Formula; Method; Remark; Vibrational thermal conductivity at room temperature [W m-1 K-1]
amorphous Ni60B25Fe15; r²SCAN; "a learned potential made the glass; this method failed its lab check"; 0.92
amorphous Fe83B10Ni7; r²SCAN; "a learned potential made the glass; this method failed its lab check"; 0.97